DFT results

With DFT (r2SCAN), we obtain for γ-BeCu a unit-cell volume of 19.10 Å³ and a number of formula units Z of 1.

Calculations on PbSe (lead selenide) [Cmcm] with DFT (LDA) yield a unit cell volume (Z = 4) of 212.4 Å³.

Calculations on InPdTi [P-62m] with DFT (r2SCAN) (remark: doubtful) yield a conventional cell volume (Z = 3) of 157.2 Å³.

With DFT (PBEsol), we obtain for GeHfO8Zr2 [I-4] a unit cell volume (24 atoms) of 259.0 Å³.

Calculations on C2Si3Sn [Cmc21] with DFT (PBEsol) yield a conventional cell volume of 332.3 Å³ and a number of formula units Z of 4.

Calculations on BaTl3 [P63/mmc] with revTPSS yield a cell volume V of 257.5 Å³ and a number of atoms in the cell of 8.

With r2SCAN+rVV10, we obtain for Bi39CdIn39O [Pm] a conventional cell volume (Z = 1) of 2418 Å³.

Calculations on KLiSO4 (lithium potassium sulfate) [P63] with MACE-MPA-0 (machine-learned potential) yield a conventional cell volume of 209.8 Å³ and a number of formula units Z of 2.

Calculations on Mg6O7Zn [R-3m] with rigid-ion Morse (force field) yield a unit cell volume (hexagonal axes, 42 atoms) of 397.3 Å³ and a volume per atom of 9.459 Å³.

With HSE06+D3(BJ), we obtain for CdClSb [P21/m] (remark: doubtful: it relaxed to a cell whose proportions differ from the given one's by over 8%) a unit cell volume of 170.3 Å³ and a number of formula units Z of 2.

Calculations on Nb2Al [I4/mmm] with DFT (r2SCAN) yield a conventional cell volume (Z = 2) of 104.5 Å³.

Calculations on Ge2S3Te [R-3m] with DFT (PBE) yield a cell volume V (hexagonal axes, 36 atoms) of 818.9 Å³.

With SevenNet-0 (machine-learned potential), we obtain for CoIrGe2 [P21] a cell volume of 114.4 Å³ and a number of atoms in the cell of 8.

With DFT (r2SCAN), we obtain for Ca2Hf3Sb6Y [C2/m] a unit-cell volume of 659.0 Å³ and a number of formula units Z of 2.

With rev-vdW-DF2, we obtain for AgCNO [P-1] a unit cell volume of 243.0 Å³ and a number of formula units Z of 4.

Calculations on AgAl2Pd [P4/mmm] with DFT (PBEsol) yield a conventional cell volume of 59.79 Å³ and a number of atoms in the cell of 4.

With PET-OMAD-S (machine-learned potential), we obtain for AsGa2Lu2P2Sb [P2] a volume of the unit cell of 179.9 Å³, a number of formula units Z of 1 and a volume per atom of 22.49 Å³.

Calculations on CuMgO6Zn4 [P3m1] with MACE-MPA-0 (machine-learned potential) yield a cell volume V of 147.3 Å³ and a number of formula units Z of 1.

Calculations on CNb2Si [Pmmn] with PET-OMat-S (machine-learned potential) yield a volume of the conventional unit cell (8 atoms) of 115.3 Å³ and a volume per atom of 14.41 Å³.

With DFT (PBE), we obtain for Bi2Cs2GeSn [P3m1] a volume of the conventional unit cell of 255.5 Å³ and a number of formula units Z of 1.

Calculations on AlBGaP3 [C2221] with DFT (PBE) yield a cell volume (Z = 4) of 415.3 Å³ and a volume per atom of 17.30 Å³.

Calculations on Al4As2NSb [I-4] with DFT (r2SCAN) yield a unit cell volume (Z = 2) of 323.1 Å³.

Calculations on 2H-silicon carbide [P63mc] with SevenNet-l3i5 (machine-learned potential) yield a cell volume V of 42.00 Å³ and a number of formula units Z of 2.

With MACE-MPA-0 (machine-learned potential), we obtain for Ba4Br2ClIN4Si2 [P1] a volume of the unit cell of 402.7 Å³ and a number of formula units Z of 1.